crystal & space group & case & theory & result \\
\hline
zinc-blende ZnTe & - & - & r²SCAN+rVV10 & maximum acousto-optical figure of merit n⁶p²/(ρv³) for longitudinal sound waves 11.83 10⁻¹⁵ s³/kg; largest Brillouin scattering figure of merit n⁷p²/ρv 36.0 10⁻⁹ m² s/kg; mean refractive index change per unit pressure -3.68 10⁻³ per GPa; largest stress-optical coefficient 32.39 per TPa \\
Hf3MoRu2 & P4/mmm & (110) surface, 4.5 Å film & r2SCAN & surface energy 2.25 J/m² \\
film of cubic MgS(100) on cubic SiC2N4(110) & - & - & r²SCAN+rVV10 with HSE06 band edges & valence band offset Ev(MgS) − Ev(SiC2N4) 0.733 eV; conduction band offset Ec(MgS) − Ec(SiC2N4) -0.996 eV \\
RuGa2BiO8 & Cmmm & - & r2SCAN & 6s orbital population per Bi atom (occupied states) 1.1; occupied Bi 6s band centre relative to the VBM -9.28 eV; 6p orbital population per Bi atom (occupied states) 1.1; occupied Bi 6p band centre relative to the VBM -4.93 eV; 4s orbital population per Ga atom (occupied states) 0.5; occupied Ga 4s band centre relative to the VBM -6.62 eV \\